First-principles data

## C₄H₁₄N₂O₁₀Te₂V₂ (P-1)
r2SCAN+U+rVV10 results
elastic constant (C24): -6.4 GPa
elastic constant (C25): -5.3 GPa
elastic constant (C26): 0.1 GPa
elastic constant (C34): -6.5 GPa
elastic constant (C35): -0.3 GPa
elastic constant (C36): 4.4 GPa

## CaLaCrMoO6 (Pc)
r2SCAN+U results
elastic constant (C11): 284 GPa
elastic constant (C12): 167 GPa
elastic constant (C13): 115 GPa
elastic constant (C22): 273 GPa
elastic constant (C23): 107 GPa
elastic constant (C33): 342 GPa